Calculated properties

K2FeSe2 (Ibam) by PET-OMat-S (machine-learned potential) => conventional cell volume 598.2 Å³, number of atoms in the cell 20
BaSr2S3 (Immm) by HSEsol => conventional cell volume (Z = 2) 341.3 Å³
KLiTcBr6 (P-31c) by r2SCAN+rVV10 => conventional cell volume (18 atoms) 552.4 Å³, volume per atom 30.69 Å³
Si5Ge3SnC (Cm) by PBEsol => conventional cell volume 393.8 Å³, number of atoms in the cell 20
MgZnSe2 (P3m1) by revTPSS => conventional cell volume 98.12 Å³, number of formula units Z 1
GeP3 (R-3m) by PBEsol => conventional cell volume (hexagonal axes) 409.4 Å³, number of formula units Z 6
SrPt2ZnGa (I-4m2) by LDA => conventional cell volume (Z = 2) 189.1 Å³
BeZnS2 (P3m1) by r2SCAN+D3(BJ) => conventional cell volume (4 atoms) 66.94 Å³, volume per atom 16.74 Å³
Sn (Ia-3) by PBEsol => conventional cell volume 501.8 Å³, number of atoms in the cell 16, volume per atom 31.37 Å³
Pt4Au (C2/m) by PET-OMat-S (machine-learned potential) => conventional cell volume (10 atoms) 160.0 Å³, volume per atom 16.00 Å³
W2Nb2C3 (C2/m) by PET-MAD-S 1.6 (machine-learned potential) => conventional cell volume 165.5 Å³, number of formula units Z 2
PdS (P63mc) by PBE => conventional cell volume 78.17 Å³, number of atoms in the cell 4, volume per atom 19.54 Å³
Ti3O (P-31c) by r2SCAN => conventional cell volume 216.0 Å³, number of atoms in the cell 16
wurtzite Si0.5Ge0.5 (P63mc) by PBEsol => conventional cell volume (4 atoms) 84.82 Å³
CuAlS2 (P-4m2) by r2SCAN => conventional cell volume 73.26 Å³, number of formula units Z 1
LaMg2Si2 (P-3m1) by r2SCAN => conventional cell volume (Z = 1) 123.5 Å³